Computed values

DFT-PBE run on Br2 Hg3 Te2 [No. 199] finished: density = 6.92 g/cm³, energy above competing phases = -31 meV/atom, cohesive energy = 1.51 eV/atom; vs measured: density = 7.59 g/cm³ (cubic, calculated from X-ray cell)